First-principles data

When C15 Cr2Ti is calculated with PBEsol, the volume of the conventional unit cell is 311.5 Å³, the number of atoms in the cell is 24 and the volume per atom is 12.98 Å³.

When Mg4LaCd (P4/mmm) is calculated with r2SCAN, the volume of the conventional unit cell (6 atoms) is 148.0 Å³.

When Mg2NiSi (magnesium nickel silicide) (No. 194) is calculated with PET-OMat-S (machine-learned potential), the volume of the conventional unit cell is 126.9 Å³ and the number of atoms in the cell is 8.

We ran PET-OMat-S (machine-learned potential) on CoCu2 intermetallic (No. 139) and found that its volume of the conventional unit cell is 69.11 Å³ and its number of atoms in the cell is 6.